Calculated properties

At the HSE level, a Se substitutional on S (SeS) in molybdenite (MoS₂) (P6₃/mmc) shows a net spin moment (charge 0) of 0 μB.

According to HSE, Cl on O's site next to In on Ga's site in beta-Ga2O3 (C2/m) has a net spin moment (charge +1) of 0 μB.

According to HSE, a Hf–B defect pair (HfSi–BSi) in α-quartz SiO₂ (P3₂21) (remark: the host may rearrange around B_Si–Hf_Si(+1)) has a net spin moment (charge +1) of 2 μB.

According to HSE, a N–N defect pair (NO–NO) in InGaZnO₄ (P2/m) (ordered alloy phase) (remark: another spin is within 0.1 eV) has a net spin moment (charge +2) of 2 μB.